DFT results

BiSiBr5 (No. 11) by r²SCAN+D4 → volume 37.0 Å³/atom